Ti4AgC3 (space group P63/mmc) / r²SCAN / Ti 3d projected DOS at the Fermi level (states/eV per Ti atom): 0.69 / Ag 4d projected DOS at the Fermi level (states/eV per Ag atom): 0.058 / C 2p projected DOS at the Fermi level (states/eV per C atom): 0.068
δ-NbN(100)/AlInP₂(100) [zincblende (110)] interface / r2SCAN+rVV10 (remark: this method failed a lab check: work of separation) / work of separation per unit area: 1.06 J/m^2
Y₃Co₂Al₇ (space group R3̄m) / r²SCAN / shortest Co–Al bond length: 2.46 angstrom / minimum Al–Al interatomic distance: 2.69 angstrom / shortest Y–Co bond length: 3.14 angstrom / shortest Y–Al bond length: 3.19 angstrom
La₂NiIr₃P₄ (space group P4̄m2) / r²SCAN / Fermi-level DOS including spin-orbit effects: 0.54 per eV per atom / cohesive energy Ec including the spin-orbit interaction: 5.59 eV/atom
La₂AgP₂O (space group C2/m), F_O, at the defect's most favorable μ limit / r2SCAN with HSE06 band edges (remark: further charges may be stable) / energy of formation for net charge 0 with the electron chemical potential at the VBM: 0.87 eV
Ga₄Sb₃As (space group I4̄2m) / HSE06+SOC / undoped Seebeck coefficient at 600 K: -325 uV/K / undoped Seebeck coefficient at 900 K: -226 uV/K
KIO2F2 (space group Pca21) / r²SCAN / C44: 13.2 GPa / C55: 6.2 GPa / C66: 8.1 GPa
Ca₂PdIn₈ (space group P4/mmm) / r²SCAN / reflectance at 450 nm: 75 % / reflectance at 550 nm: 76 % / reflectance at 633 nm: 78 % / reflectance at 650 nm: 78 %
Na₂La₂BiCl₅ (space group I4/mmm) / evGW@r2SCAN / theoretical VBM–CBM gap: 0.55 eV
Ag₂HgGeSe₂Te₂ (space group C2), Cd_Hg, 1-in-4 replacement / SevenNet-0 (machine-learned potential) / substitutional energy: -0.65 eV
NpSbS (space group P4/nmm) / r²SCAN / E_f: -1.48 eV/atom
C₄H₄CuN₄O₆ (space group Pmna) / r2SCAN+rVV10 and HSE06 / static dielectric constant ε0: 4.2
Au₄SnSb (space group P1) / r²SCAN / Sn-site Vzz: -6.72 ×10²¹ V/m² / asymmetry parameter of the electric field gradient at Sn: 0.94 / Sb-site Vzz: -8.33 ×10²¹ V/m² / asymmetry parameter of the electric field gradient at Sb: 0.10 / magnitude of CQ(Sb): 109 MHz / frequency of the uppermost Sb NQR line: 32.7 MHz
BaSrRu₂Ge₂ (space group P4mm) / r²SCAN / interband ε2 at 0.5 eV: 5.8 / interband ε2 at 0.75 eV: 32 / interband ε2 at 1 eV: 31 / interband ε2 at 1.25 eV: 24 / interband ε2 at 1.5 eV: 20 / interband ε2 at 2 eV: 12
P-3m1 Sb2Te(0001) on C2/m In2Ge2O7(010) / r2SCAN+rVV10 / minimum interfacial distance: 2.16 angstrom / dipole potential step across the interface: -0.81 eV
Ca₂Ni₃Sn (space group R3̄m) / r²SCAN / 400–700 nm absorption cross section per volume of a sphere in water in the small-particle limit: 27 μm²/μm³ / 700–1350 nm absorption cross section per volume of a sphere in water in the small-particle limit: 5.2 μm²/μm³
LuNi₂O₄ (space group Fd3̄m) / r2SCAN+U / local magnetic moment on Ni: 1.49 μ_B / local magnetic moment on O: -0.03 μ_B
BeAg2GeTe3S (space group P1) / HSE06 / volumetric mass density: 5.638 g cm⁻³ / average nearest-neighbor distance ⟨dNN⟩: 2.376 angstrom / length of lattice vector a: 6.060 angstrom / b-axis length: 6.224 angstrom / lattice constant c: 6.967 angstrom / mean distance d_avg of the 4 nearest atoms from the Ge site: 2.521 angstrom
Sn₂TiTe₂Se₄ (space group C2/m) / r2SCAN+rVV10 / distance from tin to the closest atom in its first coordination shell: 2.699 angstrom / longest Sn bond length in the first coordination shell: 2.913 angstrom
α-aluminium oxide (space group R3̄c), (Hf_Al + C_Al) complex / PBE0 (remark: C_Al–Hf_Al(0) has rearranged away from the named sites; C_Al–Hf_Al(-2) has rearranged away from the named sites) / charge-state transition level (-2/0) referenced to the VBM: 6.25 eV
Ba₂CaSnSe₄ (space group P2/m) / r2SCAN+rVV10 / ratio of bulk to shear moduli (K/G): 1.82 / longitudinal acoustic velocity: 4.02 km s⁻¹ / shear wave velocity: 2.26 km s⁻¹ / mean sound velocity vm: 2.52 km s⁻¹ / Debye temp.: 238 K / minimum lattice thermal conductivity: 0.48 W/(m·K)
strontium dicarbide-II, (101̄) surface, top layer C, then Sr, from the bulk band edges / r²SCAN / surface ionisation energy: 5.22 eV
Nd₂PdGa₁₂ (space group P4/nbm) / r²SCAN / Pd-site Vzz: 1.25 ×10²¹ V/m² / asymmetry parameter of the electric field gradient at Pd: 0.00 / magnitude of CQ(Pd): 20.0 MHz / frequency of the uppermost Pd NQR line: 5.99 MHz
La2RhIn8 (space group P4/mmm) / r²SCAN / unscreened Drude plasma energy: 4.53 eV / minimum unscreened plasma energy over polarizations: 3.19 eV / lowest bulk plasmon energy: 11.96 eV / −ε′/ε″ (633 nm): 0.37 / solar absorptivity of the opaque material: 34 % / luminous transmittance T_lum for a 10 nm thin film: 20 %